Calculated properties

- C6H10N4 (P21/c): r²SCAN+rVV10 average Bader volume per C atom 8.9 Å^3, average Bader volume per H atom 3.7 Å^3, average Bader volume per N atom 14.8 Å^3
- monoclinic Sr2FeAs2O6 (C2/m, No. 12): r²SCAN+U average Bader volume per Sr atom 16.4 Å^3, average Bader volume per Fe atom 10.7 Å^3, average Bader volume per As atom 14.1 Å^3, average Bader volume per O atom 14.2 Å^3
- Ba5Si2N6 (P212121): DFT-r2SCAN average Bader volume per Ba atom 25.4 Å^3, average Bader volume per Si atom 3.7 Å^3, average Bader volume per N atom 18.4 Å^3
- Ti2VNi12Al (P-6m2): DFT-r2SCAN average Bader volume per Ti atom 8.8 Å^3, average Bader volume per V atom 9.1 Å^3, average Bader volume per Ni atom 12.2 Å^3, average Bader volume per Al atom 5.3 Å^3
- monoclinic AgCd3Cl8 (C2/m, No. 12): r²SCAN+rVV10 average Bader volume per Ag atom 16.5 Å^3, average Bader volume per Cd atom 15.7 Å^3, average Bader volume per Cl atom 28.4 Å^3
- tetragonal Li2HgO2 (I4/mmm, No. 139): DFT-r2SCAN average Bader volume per Li atom 3.1 Å^3, average Bader volume per Hg atom 20.9 Å^3, average Bader volume per O atom 15.3 Å^3
- SnAsI5 (P-1): r²SCAN+rVV10 average Bader volume per Sn atom 26.2 Å^3, average Bader volume per As atom 20.7 Å^3, average Bader volume per I atom 45.0 Å^3
- Mg3Cu2Ga (Fd-3m): DFT-r2SCAN average Bader volume per Mg atom 8.0 Å^3, average Bader volume per Cu atom 27.6 Å^3, average Bader volume per Ga atom 19.3 Å^3
- monoclinic KMoO3F (P21/m, No. 11): DFT-r2SCAN average Bader volume per K atom 19.2 Å^3, average Bader volume per Mo atom 9.2 Å^3, average Bader volume per O atom 16.8 Å^3, average Bader volume per F atom 14.3 Å^3
- trigonal Sr3CaRe2N6 (P-3m1, No. 164): DFT-r2SCAN average Bader volume per Sr atom 19.4 Å^3, average Bader volume per Ca atom 11.7 Å^3, average Bader volume per Re atom 22.4 Å^3, average Bader volume per N atom 18.7 Å^3
- K2Hg3Ge2S8 (C2): r²SCAN+rVV10 average Bader volume per K atom 20.6 Å^3, average Bader volume per Hg atom 24.6 Å^3, average Bader volume per Ge atom 12.6 Å^3, average Bader volume per S atom 29.9 Å^3
- Lu2Ni2Al (Immm): DFT-r2SCAN average Bader volume per Lu atom 15.5 Å^3, average Bader volume per Ni atom 20.9 Å^3, average Bader volume per Al atom 14.5 Å^3
- orthorhombic MoCo2Rh (Amm2, No. 38): DFT-r2SCAN average Bader volume per Mo atom 13.0 Å^3, average Bader volume per Co atom 11.2 Å^3, average Bader volume per Rh atom 14.8 Å^3
- rhombohedral Mg3CdCl8 (R-3m, No. 166): r²SCAN+rVV10 average Bader volume per Mg atom 5.5 Å^3, average Bader volume per Cd atom 15.4 Å^3, average Bader volume per Cl atom 30.1 Å^3
- tetragonal In2WO6 (P42/mnm, No. 136): DFT-r2SCAN average Bader volume per In atom 11.5 Å^3, average Bader volume per W atom 8.6 Å^3, average Bader volume per O atom 13.2 Å^3
- tetragonal LaIr4In6 (I-42m, No. 121): DFT-r2SCAN average Bader volume per La atom 23.0 Å^3, average Bader volume per Ir atom 23.4 Å^3, average Bader volume per In atom 20.7 Å^3
- monoclinic C11H12F2O4 (C2, No. 5): r²SCAN+rVV10 average Bader volume per C atom 8.3 Å^3, average Bader volume per H atom 5.2 Å^3, average Bader volume per O atom 14.8 Å^3, average Bader volume per F atom 15.8 Å^3
- triclinic LuMoO4Br (P-1, No. 2): DFT-r2SCAN average Bader volume per Lu atom 12.4 Å^3, average Bader volume per Mo atom 10.6 Å^3, average Bader volume per O atom 15.6 Å^3, average Bader volume per Br atom 34.6 Å^3
- HfFeCoSn (F-43m): DFT-r2SCAN average Bader volume per Hf atom 13.5 Å^3, average Bader volume per Fe atom 14.3 Å^3, average Bader volume per Co atom 14.4 Å^3, average Bader volume per Sn atom 18.6 Å^3
- Rb2CeCu3F12 (R-3m): r²SCAN+U average Bader volume per Rb atom 29.0 Å^3, average Bader volume per Ce atom 15.9 Å^3, average Bader volume per Cu atom 9.1 Å^3, average Bader volume per F atom 15.3 Å^3
- monoclinic InGeF3 (Cm, No. 8): r²SCAN+rVV10 average Bader volume per In atom 32.4 Å^3, average Bader volume per Ge atom 18.4 Å^3, average Bader volume per F atom 15.7 Å^3
- monoclinic AgHg2Br5 (Cm, No. 8): r²SCAN+rVV10 average Bader volume per Ag atom 20.2 Å^3, average Bader volume per Hg atom 21.6 Å^3, average Bader volume per Br atom 34.0 Å^3
- monoclinic AgAlTeS (Cc, No. 9): r²SCAN+rVV10 average Bader volume per Ag atom 23.0 Å^3, average Bader volume per Al atom 6.5 Å^3, average Bader volume per Te atom 41.4 Å^3, average Bader volume per S atom 29.9 Å^3
- K2CrO3(SO4) (P21/c): DFT-r2SCAN average Bader volume per K atom 19.6 Å^3, average Bader volume per Cr atom 7.3 Å^3, average Bader volume per S atom 3.8 Å^3, average Bader volume per O atom 17.6 Å^3
- monoclinic NaGd3Ti2Sb2O14 (C2/m, No. 12): DFT-r2SCAN average Bader volume per Na atom 8.0 Å^3, average Bader volume per Gd atom 14.4 Å^3, average Bader volume per Ti atom 6.8 Å^3, average Bader volume per Sb atom 8.8 Å^3, average Bader volume per O atom 13.5 Å^3
- Ca2ScTaO6 (P21/c): DFT-r2SCAN average Bader volume per Ca atom 11.6 Å^3, average Bader volume per Sc atom 8.2 Å^3, average Bader volume per Ta atom 8.8 Å^3, average Bader volume per O atom 13.6 Å^3
- monoclinic La2B3C2 (P2/m, No. 10): DFT-r2SCAN average Bader volume per La atom 21.7 Å^3, average Bader volume per B atom 8.3 Å^3, average Bader volume per C atom 18.1 Å^3
- YFe4Ni8 (I4/mmm): DFT-r2SCAN average Bader volume per Y atom 13.8 Å^3, average Bader volume per Fe atom 11.2 Å^3, average Bader volume per Ni atom 12.8 Å^3
- trigonal KRuAsO6 (P312, No. 149): DFT-r2SCAN average Bader volume per K atom 20.8 Å^3, average Bader volume per Ru atom 9.8 Å^3, average Bader volume per As atom 6.4 Å^3, average Bader volume per O atom 15.2 Å^3
- triclinic C20H24N2O6 (P-1, No. 2): r²SCAN+rVV10 average Bader volume per C atom 9.3 Å^3, average Bader volume per H atom 6.3 Å^3, average Bader volume per O atom 13.7 Å^3, average Bader volume per N atom 14.1 Å^3
- MnRuAl2 (P4/mmm): DFT-r2SCAN average Bader volume per Mn atom 15.5 Å^3, average Bader volume per Ru atom 24.1 Å^3, average Bader volume per Al atom 7.5 Å^3
- monoclinic LaCl2F (C2/c, No. 15): DFT-r2SCAN average Bader volume per La atom 19.4 Å^3, average Bader volume per Cl atom 29.9 Å^3, average Bader volume per F atom 16.1 Å^3